Calculated properties

Nb5Pt [#65]; r2SCAN; energy above hull (E_hull) 62 meV/atom; cohesive energy Ec 6.58 eV/atom; Fermi-level density of states 0.74 per eV per atom; bare Sommerfeld coefficient 10.44 mJ/(mol K²); theoretical density 10.49 g/cc; ΔHf (incl. SOC) -0.272 eV/atom
CaGa5Pd2 [#71]; r2SCAN; energy above hull (E_hull) 49 meV/atom; cohesive energy Ec 3.60 eV/atom; Fermi-level density of states 0.26 per eV per atom; bare Sommerfeld coefficient 4.88 mJ/(mol K²); theoretical density 6.93 g/cc
FeH8Mg2Yb [#164]; r2SCAN; energy above hull (E_hull) 15 meV/atom; cohesive energy Ec 2.81 eV/atom; Fermi-level density of states 0.09 per eV per atom; bare Sommerfeld coefficient 2.4 mJ/(mol K²); theoretical density 4.63 g/cc; ΔHf (incl. SOC) -0.402 eV/atom
Ag2GaY3 [#123]; r2SCAN; energy above hull (E_hull) 27 meV/atom; cohesive energy Ec 3.93 eV/atom; Fermi-level density of states 0.55 per eV per atom; bare Sommerfeld coefficient 7.86 mJ/(mol K²); theoretical density 6.51 g/cc